DFT results

Q: What does r²SCAN+rVV10 give for Hg1 Se4 Sn1 Tl2 in I-42m, No. 121?
A: The vibrational entropy (50 K) is 109.6 J/(mol K), the vibrational entropy (100 K) is 208.8 J/(mol K), the vibrational entropy (200 K) is 332.8 J/(mol K), the vibrational entropy (298 K) is 409.6 J/(mol K), the vibrational entropy (600 K) is 547.2 J/(mol K) and the vibrational entropy (1000 K) is 648.8 J/(mol K).